Calculated properties

When Cu3 Pd4 Zn1 [Im-3m, no. 229] is calculated with DFT-PBEsol, the cell volume V (16 atoms) is 209.9 Å³.
We ran DFT-r2SCAN on O11 S2 V2 [P21/c, no. 14] and found that its unit cell volume is 819.0 Å³ and its number of atoms in the cell is 60.
We ran DFT-HSE06 on O4 Sn1 Zr1 [I41md, no. 109] and found that its cell volume (24 atoms) is 298.9 Å³.
When Ba24 Br1 F23 N8 [P1, no. 1] is calculated with r²SCANh, the unit cell volume is 1288 Å³ and the number of formula units Z is 1.
We ran r²SCAN+U on Li4 O8 Ti3 [C2, no. 5] and found that its volume of the conventional unit cell is 283.5 Å³, its number of atoms in the cell is 30 and its volume per atom is 9.450 Å³.
We ran DFT (LDA) on beta-MnO2 and found that its volume of the conventional unit cell (6 atoms) is 52.69 Å³.
When B2 Co1 Fe1 [P21/c, no. 14] is calculated with DFT-PBEsol, the cell volume V is 121.6 Å³ and the number of formula units Z is 4.
When V3FeCoPd2Zn [P4mm] is calculated with DFT-r2SCAN, the unit-cell volume (8 atoms) is 105.6 Å³.
When Ag1 Bi1 S1 Te1 [P4/nmm, no. 129] is calculated with DFT-r2SCAN, the unit cell volume is 206.8 Å³, the number of formula units Z is 2 and the volume per atom is 25.85 Å³.
We ran DFT-r2SCAN on In2Zr6P3S6 [R32] and found that its volume of the unit cell (hexagonal axes, Z = 3) is 1149 Å³.
We ran DFT-r2SCAN on Ag2Cd2Ga2Te3Se3 [C2] and found that its cell volume (24 atoms) is 696.2 Å³.
When TiRuNiPt [Pmmm] is calculated with MACE-MPA-0 (machine-learned potential), the cell volume V is 55.43 Å³ and the number of formula units Z is 1.